Calculated properties

GGA-PBEsol predicts that ordered Al0.25Ga0.75P (P3m1, trigonal) has a lowest optical phonon at the zone centre (negative if imaginary) of 63.00 cm⁻¹.
r²SCAN predicts that Pt3BaGe2 (C2/m, monoclinic) has a resistivity times mean free path along worst axis of 53.8 ×10⁻¹⁶ Ω m².
GGA-PBEsol predicts that Ba2CN2Br2 (C2/m, monoclinic) (-1% (001) biaxial strain) has a volume of 25.7 Å³/atom.
r2SCAN with spin–orbit coupling gives p-type conduction in ordered Ba0.5Sr1.5Si (Pmc21, orthorhombic) (remark: The undoped crystal's own electrons and holes change the coefficient by 10 μV/K or more up to 10¹⁹ per cm³ at 600 K and up to 10²⁰ at 900 K, and the second set's often at heavier doping and lower temperature too. Those values, of which some even have their sign reversed, hang on the gap, and on giving electrons and holes the same relaxation time. r2SCAN usually makes a gap too narrow. HSE06 gives these bands a gap of 0.56 eV) a Seebeck coefficient at 900 K (doping 1e+18 per cm³) of -116 μV/K, a Seebeck coefficient at 900 K (doping 1e+20 per cm³) of 228 μV/K and a Seebeck coefficient at 900 K (doping 1e+21 per cm³) of 109 μV/K.
r²SCAN predicts that PtIrCrV (Pmmm, orthorhombic) has a bulk modulus of 226 GPa.
MACE-MPA-0 (machine-learned potential) predicts that Ir3RuSr8 (Pm-3m, cubic) has a lowest optical phonon at the zone centre (negative if imaginary) of 24.12 cm⁻¹.
r²SCAN gives Cu2Ba2Se3 (P4212, tetragonal) a net magnetic moment of 0.00 μB/atom.
HSE predicts that MnCo3S4 (P-43m, cubic) has an electronic permittivity of 6.63, a refractive index of 2.58, a birefringence of 0.000, a reflectance below the gap of 0.194 and an electronic polarisability of 24.1 Å³ per formula unit.